With r²SCAN, we obtain for cubic Y3Co8 [Im-3m, no. 229] a partial DOS of Y 4d states at EF per eV and Y atom of 0.36 and a partial DOS of Co 3d states at EF per eV and Co atom of 0.46. Calculations on monoclinic K3Na2IrO6 [C2/m, no. 12] with r²SCAN yield a partial DOS of Ir 5d states at EF per eV and Ir atom of 2.20 and a partial DOS of O 2p states at EF per eV and O atom of 0.68. Calculations on YSc2B6 [P6/mmm] with r²SCAN yield a partial DOS of Y 4d states at EF per eV and Y atom of 0.55, a partial DOS of Sc 3d states at EF per eV and Sc atom of 0.61 and a partial DOS of B 2p states at EF per eV and B atom of 0.13. With r²SCAN, we obtain for LaMgAuGa [F-43m] a partial DOS of La 5d states at EF per eV and La atom of 0.47, a partial DOS of La 4f states at EF per eV and La atom of 0.10, a partial DOS of Au 5d states at EF per eV and Au atom of 0.077, a partial DOS of Ga 4s states at EF per eV and Ga atom of 0.035 and a partial DOS of Ga 4p states at EF per eV and Ga atom of 0.55. With r²SCAN, we obtain for trigonal SrYAu2Ge2 [P-3m1, no. 164] a partial DOS of Sr 4d states at EF per eV and Sr atom of 0.47, a partial DOS of Y 4d states at EF per eV and Y atom of 0.72, a partial DOS of Au 5d states at EF per eV and Au atom of 0.22, a partial DOS of Ge 4s states at EF per eV and Ge atom of 0.015 and a partial DOS of Ge 4p states at EF per eV and Ge atom of 1.12. Calculations on trigonal Sr6Pt2Ag [P-31m, no. 162] with r²SCAN yield a partial DOS of Sr 4d states at EF per eV and Sr atom of 0.48, a partial DOS of Pt 5d states at EF per eV and Pt atom of 0.048 and a partial DOS of Ag 4d states at EF per eV and Ag atom of 0.013. Calculations on ErAl [Pbcm] with r²SCAN yield a partial DOS of Er 5d states at EF per eV and Er atom of 0.84 and a partial DOS of Al 3p states at EF per eV and Al atom of 0.24. Calculations on Fe5Co3 [C2/m] with r²SCAN yield a partial DOS of Fe 3d states at EF per eV and Fe atom of 0.29 and a partial DOS of Co 3d states at EF per eV and Co atom of 0.23. With r²SCAN, we obtain for tetragonal CoPt9Sn2 [P4/mmm, no. 123] a partial DOS of Co 3d states at EF per eV and Co atom of 0.48, a partial DOS of Pt 5d states at EF per eV and Pt atom of 0.66, a partial DOS of Sn 5s states at EF per eV and Sn atom of 0.036 and a partial DOS of Sn 5p states at EF per eV and Sn atom of 0.095. With r²SCAN, we obtain for tetragonal Ca2AuGa3Al4 [P-4m2, no. 115] a partial DOS of Ca 3d states at EF per eV and Ca atom of 0.22, a partial DOS of Au 5d states at EF per eV and Au atom of 0.078, a partial DOS of Ga 4s states at EF per eV and Ga atom of 0.016, a partial DOS of Ga 4p states at EF per eV and Ga atom of 0.19 and a partial DOS of Al 3p states at EF per eV and Al atom of 0.17. Calculations on tetragonal Sr5Si3F [I4/mcm, no. 140] with r²SCAN yield a partial DOS of Sr 4d states at EF per eV and Sr atom of 0.29, a partial DOS of Si 3p states at EF per eV and Si atom of 0.75 and a partial DOS of F 2p states at EF per eV and F atom of 0.009. With r²SCAN, we obtain for hexagonal Mg2RhGe [P63/mmc, no. 194] a partial DOS of Rh 4d states at EF per eV and Rh atom of 0.29, a partial DOS of Ge 4s states at EF per eV and Ge atom of 0.033 and a partial DOS of Ge 4p states at EF per eV and Ge atom of 0.36.